Crystal & Symmetry & System & Functional & Thermoelectric power for 10²⁰ electrons/cm³ at 300 K assuming a relaxation time inversely proportional to the density of states [μV K⁻¹] & Seebeck coefficient α at 300 K for 10²⁰ cm⁻³ hole doping with relaxation time τ ∝ 1/DOS [μV K⁻¹] \\
\hline
LiTl5Ag4S10 & I-4 & temperature: 300, doping: 20 & scattering in proportion to the density of states in r²SCAN with spin-orbit coupling & 4 & 70 \\